First-principles data

Formula; Symmetry; Theory; Remark; Magnetic moment per formula unit [μB]
cubic FeNi₇; #225; r²SCAN; -; 7.98
monoclinic In(SH)S; #11; r²SCAN; -; 0.00
triclinic La₅Co₃; #2; r²SCAN; -; 0.00
hexagonal MnGe; #191; LDA; -; 1.55
trigonal CoAuCu₃In; #156; HSE06; another spin order may be lower; 1.91
tetragonal BaLaH₂OCl; #129; r²SCAN+rVV10; -; 0.00
cubic VCo; #221; HSE06; -; 2.00
1T-Nb₂CS₂; -; r²SCAN+rVV10; -; 0.00
hexagonal KTaTe₃; #194; r²SCAN+rVV10; -; 0.00
orthorhombic Sc₂Cr₄Ge₅; #72; PBE; other calculations of this phase find no net moment; 2.49
orthorhombic Fe₂VAl; #63; r²SCAN; -; 0.00
Mn3FeCo4; R-3m; r²SCAN; -; 17.14
Na6Mo10O33; P-1; r²SCAN; -; 0.00
hexagonal CeRu₃B₂; #191; PBE; -; 0.00
InCrZrS3; Cmcm; r²SCAN; -; 0.00
BeGeAs2; I-42d; r²SCAN+rVV10; -; 0.00
rhombohedral Ba₃CoGaO₆; #167; PBE+U; -; 0.00
monoclinic CrMnB₈; #12; LDA; -; 0.40
triclinic Sn₇MoO₁₆; #2; r²SCANh; -; 0.00
cubic Zn₄Ga₃B₃O₁₃; #218; r²SCAN; -; 0.00
tetragonal Mo₃Si; #121; r²SCAN; -; 0.00
orthorhombic Fe₃Ir₁₃; #38; r²SCAN; -; 0.00
Cu4MgGa2Al2O4(AsO4)4; P1; r²SCAN+U; -; 2.00
tetragonal FeIr₄Al₃; #123; r²SCAN; -; 4.57
tetragonal SrNiGe₂As; #107; r²SCAN; -; 0.00
monoclinic FeMnO₂; #12; revPBE; -; 0.00
orthorhombic EuSc₂Se₄; #62; r²SCAN; -; 0.00
tetragonal NaMnBi; #129; PW91; -; 0.00
rhombohedral MnSnCl₆; #146; PBE; another spin order may be lower; 5.00
monoclinic Nb₂MoO₆(SeO₄)₂; #5; HSE06+D3; -; 0.00
Pt2Fe5Pd; I4/mmm; mBEEF; another spin order may be lower; 16.38
rhombohedral K₂P; #166; r²SCAN+rVV10; -; 0.00